First-principles data

1. argutite (GeO2), H–N defect pair (H_i–N_O): r2SCAN complex binding energy for N_O^{0} + H_i^{+} ⇌ (N_O-H_i)^{+} (> 0 is attractive) 0.09 eV, complex binding energy for N_O^{-} + H_i^{+} ⇌ (N_O-H_i)^{0} (> 0 is attractive) 1.96 eV
2. alpha-Al2O3 (R-3c), Si–Cl defect pair (Si_Al–Cl_O): HSE06 (remark: Cl_O–Si_Al(-2) has rearranged away from the named sites; the host may rearrange around Cl_O–Si_Al(-2); the host may rearrange around Cl_O(-1); some electrons of Si_Al(-3) may be the host's own) complex binding energy for n-type limit, E_F = E_c (> 0 is attractive) 1.70 eV
3. wurtzite AlN (P63mc), Hf on Al's site next to O on N's site: r2SCAN complex binding energy for Hf_Al^{+} + O_N^{+} ⇌ (Hf_Al-O_N)^{2+} (> 0 is attractive) -0.62 eV, complex binding energy for Hf_Al^{0} + O_N^{+} ⇌ (Hf_Al-O_N)^{+} (> 0 is attractive) 0.32 eV, complex binding energy for Hf_Al^{0} + O_N^{0} ⇌ (Hf_Al-O_N)^{0} (> 0 is attractive) 1.26 eV, complex binding energy for Hf_Al^{0} + O_N^{-} ⇌ (Hf_Al-O_N)^{-} (> 0 is attractive) 1.52 eV, complex binding energy for Hf_Al^{-} + O_N^{-} ⇌ (Hf_Al-O_N)^{2-} (> 0 is attractive) 1.67 eV
4. 2H-WS2 (P63/mmc), vacancy–Re defect pair (V_S–Re_W): r2SCAN (remark: the donor level of Re_W is probably too deep) complex binding energy for Re_W^{+} + V_S^{0} ⇌ (Re_W-V_S)^{+} (> 0 is attractive) 0.11 eV, complex binding energy for Re_W^{0} + V_S^{0} ⇌ (Re_W-V_S)^{0} (> 0 is attractive) 0.98 eV, complex binding energy for Re_W^{0} + V_S^{-} ⇌ (Re_W-V_S)^{-} (> 0 is attractive) 1.13 eV
5. 4H-SiC (P63mc), O–As defect pair (O_C–As_Si): r2SCAN complex binding energy for As_Si^{+} + O_C^{2+} ⇌ (As_Si-O_C)^{3+} (> 0 is attractive) -1.54 eV, complex binding energy for As_Si^{+} + O_C^{+} ⇌ (As_Si-O_C)^{2+} (> 0 is attractive) 0.44 eV, complex binding energy for As_Si^{+} + O_C^{0} ⇌ (As_Si-O_C)^{+} (> 0 is attractive) 2.13 eV
6. wurtzite GaN (P63mc), Mg–Li defect pair (Mg_Ga–Li_Ga): HSE06 complex binding energy for Li_Ga^{0} + Mg_Ga^{-} ⇌ (Li_Ga-Mg_Ga)^{-} (> 0 is attractive) 0.21 eV, complex binding energy for Li_Ga^{-} + Mg_Ga^{-} ⇌ (Li_Ga-Mg_Ga)^{2-} (> 0 is attractive) -0.19 eV, complex binding energy for Li_Ga^{2-} + Mg_Ga^{-} ⇌ (Li_Ga-Mg_Ga)^{3-} (> 0 is attractive) -1.00 eV
7. ZrHfO4 (Pc), W–Sc defect pair (W_Hf–Sc_Hf), an ordered alloy: r2SCAN (remark: some electrons of Sc_Hf–W_Hf(-4) may be the host's own; some electrons of W_Hf(-3) may be the host's own) complex binding energy for Sc_Hf^{-} + W_Hf^{3-} ⇌ (Sc_Hf-W_Hf)^{4-} (> 0 is attractive) -0.27 eV
8. α-quartz SiO2, N–Hf defect pair (N_O–Hf_Si): PBE0 complex binding energy for Hf_Si^{0} + N_O^{+} ⇌ (Hf_Si-N_O)^{+} (> 0 is attractive) 0.19 eV, complex binding energy for Hf_Si^{0} + N_O^{0} ⇌ (Hf_Si-N_O)^{0} (> 0 is attractive) -0.24 eV, complex binding energy for Hf_Si^{0} + N_O^{-} ⇌ (Hf_Si-N_O)^{-} (> 0 is attractive) -0.21 eV
9. diamond cubic Si, Sn–Pt defect pair (Sn_Si–Pt_Si): r2SCAN complex binding energy for Pt_Si^{2+} + Sn_Si^{0} ⇌ (Pt_Si-Sn_Si)^{2+} (> 0 is attractive) 0.18 eV, complex binding energy for Pt_Si^{+} + Sn_Si^{0} ⇌ (Pt_Si-Sn_Si)^{+} (> 0 is attractive) 0.18 eV, complex binding energy for Pt_Si^{0} + Sn_Si^{0} ⇌ (Pt_Si-Sn_Si)^{0} (> 0 is attractive) 0.20 eV, complex binding energy for Pt_Si^{-} + Sn_Si^{0} ⇌ (Pt_Si-Sn_Si)^{-} (> 0 is attractive) 0.06 eV
10. ZB InP, Sn–O defect pair (Sn_In–O_P): HSE06 complex binding energy for p-type limit, E_F = E_v (> 0 is attractive) -0.45 eV, complex binding energy for E_F = E_v + E_g/2 (> 0 is attractive) -0.09 eV, complex binding energy for n-type limit, E_F = E_c (> 0 is attractive) 1.05 eV, complex binding energy for neutral defects (> 0 is attractive) 1.05 eV
11. A-type La2O3, Hf–Ge defect pair (Hf_La–Ge_La): PBE0 (remark: the host may rearrange around Ge_La–Hf_La(-2)) complex binding energy for Ge_La^{3-} + Hf_La^{+} ⇌ (Ge_La-Hf_La)^{2-} (> 0 is attractive) 0.82 eV
12. Cu2O (Pn-3m), vacancy–Mg defect pair (V_O–Mg_Cu): r2SCAN (remark: the host may rearrange around Mg_Cu(-1)) complex binding energy for Mg_Cu^{-} + V_O^{0} ⇌ (Mg_Cu-V_O)^{-} (> 0 is attractive) 0.43 eV
13. Si2N2O (Cmc21), B–B defect pair (B_Si–B_Si): HSE06 (remark: the host may rearrange around B_Si–B_Si(+1)) complex binding energy for p-type limit, E_F = E_v (> 0 is attractive) 1.79 eV
14. beta-Ga2O3, S–In defect pair (S_O–In_Ga): PBE0 complex binding energy for In_Ga^{0} + S_O^{2+} ⇌ (In_Ga-S_O)^{2+} (> 0 is attractive) -0.04 eV, complex binding energy for In_Ga^{0} + S_O^{0} ⇌ (In_Ga-S_O)^{0} (> 0 is attractive) -0.10 eV
15. InGaZnO4 (P2/m), Ga on Zn's site next to Ga on Zn's site, an ordered alloy: PBE0 complex binding energy for Ga_Zn^{+} + Ga_Zn^{+} ⇌ (Ga_Zn-Ga_Zn)^{2+} (> 0 is attractive) -0.41 eV
16. cubic diamond (C), N–Mg defect pair (N_C–Mg_C): HSE06 complex binding energy for p-type limit, E_F = E_v (> 0 is attractive) 1.90 eV, complex binding energy for E_F = E_v + E_g/2 (> 0 is attractive) 4.52 eV, complex binding energy for n-type limit, E_F = E_c (> 0 is attractive) 2.21 eV, complex binding energy for neutral defects (> 0 is attractive) 5.33 eV
17. CuAu-I ordered GaInAs2 (P-4m2), vacancy–Si defect pair (V_In–Si_Ga), an ordered alloy: HSE06 (remark: Si_Ga–v_In can rearrange into a lower defect; v_In can rearrange into a lower defect) complex binding energy for Si_Ga^{+} + V_In^{-} ⇌ (Si_Ga-V_In)^{0} (> 0 is attractive) 0.43 eV
18. B4 ZnO, vacancy–Sn defect pair (V_O–Sn_Zn): PBE0 (remark: Sn_Zn–v_O(+4) may not be converged) complex binding energy for Sn_Zn^{2+} + V_O^{2+} ⇌ (Sn_Zn-V_O)^{4+} (> 0 is attractive) -2.12 eV
19. baddeleyite (ZrO2), Sc–N defect pair (Sc_Zr–N_O): HSE06 (remark: the host may rearrange around N_O–Sc_Zr(+3)) complex binding energy for N_O^{4+} + Sc_Zr^{-} ⇌ (N_O-Sc_Zr)^{3+} (> 0 is attractive) 1.11 eV
20. bixbyite In2O3 (Ia-3), vacancy–Sn defect pair (V_In–Sn_In): HSE06 (remark: the host may rearrange around Sn_In–v_In(+1)) complex binding energy for Sn_In^{+} + V_In^{0} ⇌ (Sn_In-V_In)^{+} (> 0 is attractive) 0.43 eV